Computed values

We ran optB88-vdW on intermetallic Cu₂NiBi [Fm-3m] and found that its conventional cell volume is 252.4 Å³ and its number of formula units Z is 4. When intermetallic Ta₂ZnSn [Pmmm] is calculated with PET-OMAD-S (machine-learned potential), the unit-cell volume is 69.50 Å³, the number of formula units Z is 1 and the volume per atom is 17.38 Å³.